* Cd$_3$Cs$_2$Te$_4$ (space group P4$_2$/mcm): r2SCAN+rVV10 crystallographic density D$_x$ 5.49 g/cc, E$_{compound}$ − E$_{competing}$ phases 20 meV/atom, cohesive energy 2.58 eV per atom; vs expt.: Cd3Cs2Te4 (phase not stated): density = 5.54 g/cm³
* Ta$_4$SnCo$_2$Se$_{12}$ (space group C2/m): r2SCAN+rVV10 density of states at the Fermi energy including spin-orbit interaction 0.09 per eV per atom
* InCu$_3$Au (space group C2/c), Pb$_{In}$ center, 1 out of 6: r2SCAN+rVV10+SOC (remark: doubtful: it includes the strain energy of another functional's geometry) ΔE$_{sub}$ 1.15 eV
* La2MnIr3As4 (space group P-4m2): r2SCAN N_5d(E$_F$) of La in states/(eV·La atom) 0.31, N_4f(E$_F$) of La in states/(eV·La atom) 0.085, N_3d(E$_F$) of Mn in states/(eV·Mn atom) 0.42, N_5d(E$_F$) of Ir in states/(eV·Ir atom) 0.44, N_4s(E$_F$) of As in states/(eV·As atom) 0.035, N_4p(E$_F$) of As in states/(eV·As atom) 0.22
* Pd$_3$CaBa$_2$Sb$_4$ (space group P$\bar{4}$m2): r2SCAN+rVV10 interband ε$_2$ at 0.5 eV 50, interband ε$_2$ at 0.75 eV 32, interband ε$_2$ at 1 eV 20, interband ε$_2$ at 1.25 eV 11, interband ε$_2$ at 1.5 eV 7.3, interband ε$_2$ at 2 eV 6.6
* MgPSeS$_2$ (space group C2/m), V$_{S}$ center: DD-RSH-CAM E(2+/1+) - E$_{VBM}$ 0.24 eV, E$_{CBM}$ - E(2+/1+) 3.84 eV, E(1+/0) - E$_{VBM}$ 0.64 eV, E$_{CBM}$ - E(1+/0) 3.45 eV, E(0/1-) - E$_{VBM}$ 3.56 eV, E$_{CBM}$ - E(0/1-) 0.52 eV
* BiAuBa (space group P6$_3$/mmc): r2SCAN+rVV10 Ba-site V$_{zz}$ 0.11 ×10²¹ V/m², (V$_{xx}$ − V$_{yy}$)/V$_{zz}$ at the Ba site 0.00, size of the Ba NMR quadrupolar coupling C$_Q$ 0.611 MHz, frequency of the uppermost Ba NQR line 0.306 MHz, Bi-site V$_{zz}$ -63.3 ×10²¹ V/m², (V$_{xx}$ − V$_{yy}$)/V$_{zz}$ at the Bi site 0.00
* CuZr$_2$P (space group Amm2): r2SCAN average interband contribution to Im(ε) in the 800–2500 nm range 20
* aluminium phosphite (space group P6$_3$/m), calculated at 300 K: r2SCAN a-axis lattice thermal conductivity 2.8 W/m-K, lattice thermal conductivity κ$_l$ in the b direction 2.8 W/m-K, lattice thermal conductivity κ$_l$ in the c direction 13 W/m-K
* Nb$_4$SiC$_2$S (space group P$\bar{6}$m2): r2SCAN formation energy per atom -0.76 eV per atom
* LiScAuAl (space group F-43m): HSE06 lowest ω$_{opt}$(Γ) (< 0 if imaginary) 176.2 cm^-1
* P$\bar{6}$m2 WN(0001) deposited on Pbam Ca$_2$SnO$_4$(010): r2SCAN+rVV10 (remark: this method failed a lab check: work of separation) work of separation per unit area 3.60 J m⁻²
* Sn4CdSeTe4 (space group R3m): HSE06 average volume per atom 30.8 Å³ per atom
* CaF2 (space group Fm-3m), Co migration by the interstitial mechanism, fluorite-type, charge +1, unpaired electrons: 2: r2SCAN migration barrier for 3D percolation 1.79 eV
* AgPdTb$_2$ (space group P4/mmm), (1 1 0) surface plane: r2SCAN DFT-r2SCAN OH adsorption energy -2.40 eV, DFT-r2SCAN OOH adsorption energy 1.29 eV, ΔE$_{ad}$(OH) − ΔE$_{ad}$(OOH) from DFT with r²SCAN -3.691 eV
* Pt$_2$Hf$_2$Y (space group I4/mmm): r2SCAN elastic modulus c$_{11}$ 209 GPa, elastic modulus c$_{12}$ 86.3 GPa, elastic modulus c$_{13}$ 109 GPa, elastic modulus c$_{33}$ 188 GPa, elastic modulus c$_{44}$ 36.2 GPa, elastic modulus c$_{66}$ 56.7 GPa